compound & space group & method & remark & result \\
\hline
Zn$_{2}$In$_{2}$F$_{7}$ & C2/m, no. 12 & DFT (r2SCAN) & - & volume of the unit cell (22 atoms) 295.9 Å³; volume per atom 13.45 Å³ \\
Fe3Pt2Co3 & P-4m2 & DFT (PBEsol) & - & volume of the unit cell 96.42 Å³; number of atoms in the cell 8 \\
FePd$_{3}$ & I4/mmm, no. 139 & PET-OMat-S (machine-learned potential) & - & conventional cell volume 117.5 Å³; number of formula units Z 2 \\
Ba2UP2O10 & C2/m & LDA+U & - & unit cell volume 442.4 Å³; number of formula units Z 2 \\
Pb$_{4}$SnTe$_{5}$ & R$\bar{3}$m, no. 166 & hybrid DFT (HSE06) & - & volume of the unit cell (hexagonal axes) 1023 Å³; number of atoms in the cell 30 \\
RhCo$_{3}$Al$_{4}$ & P4/mmm, no. 123 & DFT (r2SCAN) & - & unit cell volume 94.18 Å³; number of formula units Z 1 \\
YCo & Pm$\bar{3}$m, no. 221 & DFT (r2SCAN) & - & unit cell volume (2 atoms) 38.98 Å³; volume per atom 19.49 Å³ \\
V$_{8}$Cr & I4/mmm, no. 139 & DFT (PBEsol) & - & unit cell volume (18 atoms) 229.0 Å³; volume per atom 12.72 Å³ \\
NiSi (nickel monosilicide) & Pmmn, no. 59 & AM05 & - & unit cell volume (4 atoms) 44.85 Å³ \\
Ti$_{2}$CrAl$_{5}$ & P4/mmm, no. 123 & DFT (PBEsol) & - & unit-cell volume (Z = 1) 117.8 Å³ \\
In$_{2}$SeMoO$_{8}$ & Cmmm, no. 65 & r²SCAN+D3(BJ) & - & cell volume (Z = 2) 286.0 Å³ \\
cubic double perovskite MgSr$_{2}$TeO$_{6}$ & - & MACE-MPA-0 (machine-learned potential) & - & unit-cell volume (40 atoms) 515.4 Å³ \\
MoCu2Au2 & P-3m1 & SevenNet-l3i5 (machine-learned potential) & - & unit cell volume (5 atoms) 76.34 Å³ \\
V$_{2}$MoO$_{8}$ & Cmm2, no. 35 & DFT (PBEsol) & - & cell volume V 283.0 Å³; number of atoms in the cell 22 \\
Sr$_{2}$Ca$_{2}$MgIn$_{3}$ & R3m, no. 160 & HSE12s+SOC & - & unit cell volume (hexagonal axes) 764.1 Å³; number of atoms in the cell 24 \\
B$_{5}$C$_{2}$ & Cc, no. 9 & DFT (r2SCAN) & - & cell volume V (56 atoms) 402.6 Å³ \\
Cs2LiCmAt6 & Fm-3m & r²SCAN+rVV10 & - & conventional cell volume 1849 Å³; number of atoms in the cell 40; volume per atom 46.23 Å³ \\
zinc-blende BP & F-43m & GFN1-xTB (tight binding) & - & unit cell volume 95.75 Å³; number of atoms in the cell 8 \\
Rb$_{4}$PtPdC$_{4}$ & P$\bar{3}$m1, no. 164 & revPBE & - & unit-cell volume 282.5 Å³; number of atoms in the cell 10; volume per atom 28.25 Å³ \\
CdZn$_{3}$Se$_{2}$Te$_{2}$ & R3m, no. 160 & Stillinger-Weber (force field) & - & volume of the conventional unit cell (hexagonal axes) 640.0 Å³; number of formula units Z 3 \\
Ga8P7As & R3 & DFT (PBE) & - & volume of the conventional unit cell (hexagonal axes) 951.8 Å³; number of formula units Z 3; volume per atom 19.83 Å³ \\
WNb & Cmmm & vdW-DF-cx & - & unit cell volume 66.30 Å³; number of atoms in the cell 4 \\
Na$_{2}$UTiO$_{6}$ & R$\bar{3}$, no. 148 & DFT (r2SCAN) & - & volume of the unit cell (hexagonal axes, Z = 3) 370.5 Å³ \\
Fe$_{3}$Pt$_{6}$MnNi$_{2}$ & C2/m, no. 12 & r²SCAN+rVV10 & not the ground state & conventional cell volume 329.2 Å³; number of atoms in the cell 24 \\
inverse perovskite Ca$_{3}$PbO & - & DFT (PBEsol) & - & conventional cell volume 110.9 Å³; number of formula units Z 1 \\
Li$_{2}$TaNbO$_{6}$ & Pmm2, no. 25 & SevenNet-l3i5 (machine-learned potential) & - & volume of the conventional unit cell 127.6 Å³; number of formula units Z 1; volume per atom 12.76 Å³ \\
HfTaIn$_{4}$ & P4/mmm, no. 123 & DFT (r2SCAN) & - & cell volume V 133.8 Å³; number of formula units Z 1 \\
Pb$_{2}$Sn$_{2}$AsSb$_{3}$ & C2/m, no. 12 & vdW-DF2 & - & conventional cell volume (16 atoms) 540.5 Å³ \\
AgF$_{3}$ (silver trifluoride) & R$\bar{3}$c, no. 167 & HSE12 & doubtful & cell volume V (hexagonal axes, Z = 6) 398.3 Å³ \\
Cd2STe & R-3m & DFT (r2SCAN) & - & cell volume (hexagonal axes) 577.2 Å³; number of formula units Z 6 \\
CsLu(CO3)2 & I-4m2 & hybrid DFT (HSE06) & - & conventional cell volume 342.8 Å³; number of atoms in the cell 20 \\
Li$_{2}$Bi$_{2}$O$_{2}$SSe & P4mm, no. 99 & rev-vdW-DF2 & - & unit cell volume (8 atoms) 137.1 Å³ \\